With r²SCAN+rVV10 with HSE06 band edges, we obtain for a film of GaS (0001) (P63/mmc) on K2S (111) (Fm-3m) an Ev(GaS) - Ev(K2S) of -1.43 eV and an Ec(GaS) - Ec(K2S) of -2.51 eV.
Calculations on Pca21 Bi2MoO6(110) on I4/mcm KN3(112) with r²SCAN+rVV10 with HSE06 band edges yield an Ev(Bi2MoO6) - Ev(KN3) of -1.02 eV and an Ec(Bi2MoO6) - Ec(KN3) of -3.50 eV.
Calculations on a film of GeS (100) (Pnma) on MoS2 (0001) (R3m) with r²SCAN+rVV10 with HSE06 band edges yield an Ev(GeS) - Ev(MoS2) of 0.52 eV and an Ec(GeS) - Ec(MoS2) of 0.80 eV.
With r²SCAN+rVV10 with HSE06 band edges, we obtain for a film of TiO2 (100) (P42/mnm) on Gd2O3 (110) (Ia-3) (remark: 4f levels left out) an Ev(TiO2) - Ev(Gd2O3) of 0.11 eV and an Ec(TiO2) - Ec(Gd2O3) of -1.90 eV.